Bi<sub>4</sub>Pt<sub>3</sub>Te<sub>2</sub> (space group P31m, No. 157)
functional: r2SCAN+rVV10
Fermi-level DOS including spin-orbit effects: 0.35 per eV per atom

K<sub>2</sub>TeOF<sub>4</sub> (space group C2/c, No. 15)
functional: r2SCAN+rVV10
calculated E<sub>g</sub>^dir: 5.72 eV

SrMg2Ti2O7 (space group Imm2)
functional: DFT (r2SCAN)
refractive index for light polarized along the a axis: 2.228
refractive index for light polarized along the b axis: 2.087
refractive index n<sub>c</sub> (E ∥ c): 2.096

AuKO (space group I4/mmm, No. 139)
functional: DFT (r2SCAN)
ΔH<sub>f</sub>: -0.96 eV per atom